When KAlO2 in I-42d is calculated with r2SCAN meta-GGA, the mass density is 2.84 g cm⁻³, the E_compound − E_competing phases is -146 meV/atom and the cohesive energy (E_coh) is 5.34 eV atom⁻¹.

We ran r2SCAN meta-GGA on H|Ge1Si1|Cl at +0.2% strain with 15×10¹² holes per cm² and found that its Stark shift of the band gap is 8 meV.

We ran HSE06 hybrid DFT on ordered LiCd0.75Zn0.25P in P-4m2, No. 115 and found that its calculated minimum direct energy gap is 1.62 eV.

We ran r2SCAN meta-GGA on MnGa2As3 in Imm2 and found that its volume per atom is 23.0 A^3/atom.

We ran r2SCAN+rVV10, harmonic on Ba2IrTaS6 in P-3m1, No. 164 (element: Ba) and found that its min. optical phonon freq. at Γ (DFT-r2SCAN, neg. if imag.) is 42 cm⁻¹, its r2SCAN maximum zone-center phonon frequency without the nonanalytic correction is 398 cm⁻¹, its DFT (r2SCAN) frequency of the lowest-lying period-doubling lattice mode (imaginary taken as negative) is -41 cm⁻¹, its frequency of the most unstable phonon mode from r2SCAN (negative, or 0 if all modes are stable) is -41 cm⁻¹ and its highest lattice vibrational frequency from the r2SCAN meta-GGA is 398 cm⁻¹.

When wurtzite-stannite Cu2MgSiS4 is calculated with phonons at Γ and the response to a field (r2SCAN), the zero-frequency dielectric constant ε(0) given to AMSET is 8.0 and the effective polar-optical-phonon (POP) energy is 44 meV.

We ran r2SCAN+rVV10 on SrScSb in I4/mmm, No. 139 (face: (0 0 1)) and found that its mean surface energy of the equilibrium morphology is 0.69 J m⁻², its percentage area of the main crystallographic form in the equilibrium habit is 45 %, its flatness of the equilibrium crystal habit is 1.65, its elongation of the Wulff polyhedron is 1, its E_f of a 5 nm nanoparticle is -0.815 eV atom⁻¹ and its proportion of the equilibrium crystal habit covered by {001} faces is 38 %.

We ran evGW0 on α-CdSO4 in Pmn21, No. 31 and found that its calculated band gap is 6.41 eV.